Simulation summary

According to r²SCAN+U, Ba2Co2PaO6 (R-3m) has an unsigned quadrupole coupling constant (QCC) of Co of 12.9 MHz, a max. NQR freq. (Co) of 2.75 MHz, an electric field gradient Vzz at O of 1.68 ×10²¹ V/m², an electric field gradient asymmetry η at the oxygen nucleus of 0.77, an unsigned quadrupole coupling constant (QCC) of O of 1.04 MHz and a max. NQR freq. (O) of 0.286 MHz.